Cu<sub>2</sub>Rb<sub>3</sub>Cl<sub>7</sub> in Ccce, #68, at a temperature of 300 K by r2SCAN+rVV10 -> κ<sub>L</sub> along a 0.64 W/m-K, b-axis lattice thermal conductivity 0.55 W/m-K, κ<sub>L</sub>,c 0.64 W/m-K
IrAlMnO<sub>6</sub> in P-31c, #163, at a temperature of 600 K by r2SCAN+U (remark: metallic, and in good metals electrons carry most of the heat; the lattice part leaves out scattering by electrons, so may be too high) -> κ<sub>L</sub> along a 4.8 W/m-K, b-axis lattice thermal conductivity 4.8 W/m-K, κ<sub>L</sub>,c 3.7 W/m-K